{"formula": "MoRu", "sg": "P4/mmm, #123", "xc": "r2SCAN", "unit cell volume [Å³]": 29.16, "number of formula units Z": 1}